First-principles data

1. CrPt2Zn (space group I4/mmm, No. 139): DFT (r2SCAN) reflectance at a wavelength of 450 nm 61 %, reflectance at a wavelength of 550 nm 67 %, reflectance at a wavelength of 633 nm 67 %, reflectance at a wavelength of 650 nm 66 %
2. YPd3Ga2 (space group P6/mmm): DFT (r2SCAN) ΔE_f -0.80 eV/atom
3. Li2AgSb (space group F-43m, No. 216): DFT (r2SCAN) Fröhlich α (electrons) 0.175, conduction-band polaron binding energy 4.8 meV, polaron-renormalized electron effective mass 0.073 m0, hole Fröhlich parameter α_h 0.339, binding energy of the hole polaron 9.3 meV, polaron mass for holes 0.24 m0
4. Pd6Te (space group R-3m, No. 166): DFT (r2SCAN) total DOS at the Fermi energy calculated with SOC 0.68 per eV per atom
5. CsEuZnO3 (space group Cmcm, No. 63): DFT (r2SCAN) E_hull 17 meV per atom, cohesive energy 4.31 eV/atom, mass per unit volume 5.87 g/cm3
6. La4GaTe3 (space group P2/c, No. 13): DFT (r2SCAN) calculated electronic band gap 0.00 eV
7. KCuZrSe3 (space group Cmcm), Se vacancy, site 8f at 0 0.38 0.55, in the growth that favours it most: r2SCAN with HSE06 band edges (remark: further charges may be stable) charge-state +2 formation energy (E_F at the VB maximum) 0.32 eV
8. Rb2PtF6 (space group P-3m1): DFT (r2SCAN) calculated minimum vertical band gap in the presence of SOC 3.02 eV
9. C10H10Br2O2 (space group Cc): HSE06+D3 calculated electronic band gap 2.81 eV
10. high-temperature clinoenstatite (MgSiO3) (space group C2/c), Ce on Mg's site, site 4e at 0 0.74 0.25: r2SCAN with HSE06 band edges (remark: further charges may be stable) N_unpaired (q = +2) 0.00, N_unpaired (q = +1) 1, N_unpaired (q = 0) 2
11. ordered V2In0.5Al0.5C (space group P-6m2, No. 187): PET-OMat-S (machine-learned potential) volume 12.8 Å3/atom
12. MoNi6Pd (space group P4/mmm): DFT (r2SCAN) (remark: metallic, and in good metals electrons carry most of the heat) B/G 2.35, compressional wave velocity 5.94 km/s, v_t 3.09 km/s, mean sound speed 3.46 km/s, Debye temperature (Θ_D) 455 K, lower limit of lattice thermal conductivity 1.3 W m⁻¹ K⁻¹